Simulation summary

At the r²SCAN level, AlAsO5Pb [C2/c, No. 15] shows an effective mass of electrons at an angle of 11° to [101] of 0.78 m_e, an effective mass of electrons at an angle of 11° to [10−1] of 1.2 m_e and an electron effective mass me* along the b direction of 1.6 m_e.
At the r²SCAN+rVV10 level, GdH2IO2 [P2_1/m, No. 11] shows a magnetization M of 0.00 μB per atom.
At the r²SCAN level, Ba6S5 [C2/m, No. 12] shows a crystallographic density Dx of 4.096 g/cm³, a mean nearest-neighbor separation of 3.178 angstrom, a lattice constant a of 7.879 angstrom, a b-axis lattice constant of 13.64 angstrom, a unit cell dimension c of 7.875 angstrom and an angle between the a and c axes of the conventional cell of 109.5 °.
According to r²SCAN, Zr3NbC4 [Cmmm] has a single-crystal elastic constant C11 of 499 GPa, a single-crystal elastic constant C12 of 114 GPa, a single-crystal elastic constant C13 of 138 GPa, a single-crystal elastic constant C22 of 533 GPa, a single-crystal elastic constant C23 of 114 GPa and a single-crystal elastic constant C33 of 497 GPa.
According to r²SCAN, BeFe5Ni3Sc12Ti3 [R3m, No. 160] has a largest atomic magnetic moment of 2.68 μB, a μ_0M_s of 0.00 T, an absolute value of the spin polarization at EF of 0.00 % and a min(E_non-FM) − EFM of -5.2 meV per magnetic atom.
At the r²SCAN + spin-orbit coupling level, Sr5Bi3F [I4/mcm] (remark: The undoped crystal's own electrons and holes change the coefficient by 10 μV/K or more up to 10¹⁸ per cm³ at 300 K, up to 10¹⁹ at 600 K and up to 10¹⁹ at 900 K, and the second set's often at heavier doping and lower temperature too. Those values hang on the gap, and on giving electrons and holes the same relaxation time. r2SCAN usually makes a gap too narrow. HSE06 gives these bands a gap of 0.01 eV) shows an a-axis electrical conductivity per relaxation time σ/τ of the undoped material at 300 K of 0.14 ×10¹⁸ per Ω m s, an a-axis electrical conductivity per relaxation time σ/τ of the undoped material at 600 K of 0.70 ×10¹⁸ per Ω m s, an a-axis electrical conductivity per relaxation time σ/τ of the undoped material at 900 K of 1.9 ×10¹⁸ per Ω m s, an intrinsic c-axis conductivity normalised by the relaxation time τ at 300 K of 0.062 ×10¹⁸ per Ω m s, an intrinsic c-axis conductivity normalised by the relaxation time τ at 600 K of 0.38 ×10¹⁸ per Ω m s and an intrinsic c-axis conductivity normalised by the relaxation time τ at 900 K of 0.90 ×10¹⁸ per Ω m s.
According to r²SCAN+rVV10, C16H18O2S [P2_1, No. 4] has an average partial charge on carbon by Bader partitioning of 0.09 e, an average partial charge on hydrogen by Bader partitioning of 0.05 e, an average partial charge on oxygen by Bader partitioning of -1.16 e and an average partial charge on sulfur by Bader partitioning of -0.03 e.
At the HSE06 + spin-orbit coupling level, free holes in Bi2ClLuO4 [P4/mmm, No. 123] shows a S (600 K, doping 1e+18 cm⁻³) of 672 μV K⁻¹, a S (600 K, doping 1e+19 cm⁻³) of 475 μV K⁻¹, a S (600 K, doping 1e+20 cm⁻³) of 281 μV K⁻¹ and a S (600 K, doping 1e+21 cm⁻³) of 122 μV K⁻¹.
At the r²SCAN level, Al2Co2FeIr2Ti [P-4m2, No. 115] shows a bulk modulus K of 211 GPa.
At the r²SCAN level, chalcopyrite As2BeSn [I-42d, No. 122] shows a Froehlich coupling parameter of the electron polaron of 0.164, a conduction-band polaron binding energy of 4.9 meV, an electron effective mass including polaronic renormalisation of 0.32 m_e, a Fröhlich α (holes) of 0.144, a polaron binding energy Ep (holes) of 4.4 meV and a polaron-renormalized hole effective mass of 0.27 m_e.
At the r²SCAN level, Ba2ScGaO5 [Imma] shows a F_vib(50 K) of 53 meV per atom, a F_vib(100 K) of 51 meV per atom, a F_vib(200 K) of 38 meV per atom, a F_vib(298 K) of 17 meV per atom, a F_vib(600 K) of -86 meV per atom and a F_vib(1000 K) of -280 meV per atom.
According to r²SCAN+rVV10, ScTe2Tl [R-3m, No. 166] has an average partial charge on thallium by Bader partitioning of 0.49 e, an average partial charge on scandium by Bader partitioning of 1.69 e and an average partial charge on tellurium by Bader partitioning of -1.09 e.